Calculated properties

Compound & Space group & Theory & Empirical Vickers hardness estimate [GPa] & Aggregate compressional wave velocity V_P [km/s] & Isotropic aggregate V_S [km/s] & Θ_D (elastic) [K] \\
\hline
trigonal B5GaP6 & No. 157 & GGA-PBEsol & 19.49 & 9.785 & 6.194 & 868.7 \\